DFT results

compound; space group; system; theory; Seebeck coefficient at 900 K (doping 1e+18 per cm³) [μV/K]; Seebeck coefficient at 900 K (doping 1e+19 per cm³) [μV/K]; Seebeck coefficient at 900 K (doping 1e+20 per cm³) [μV/K]; Seebeck coefficient at 900 K (doping 1e+21 per cm³) [μV/K]
RbBiF6 (rubidium hexafluorobismuthate); No. 148; electrons; r²SCAN+SOC; -664; -466; -271; -99
Sc2S3 (scandium(III) sulfide); No. 12; electrons; HSE06+SOC; -656; -458; -264; -96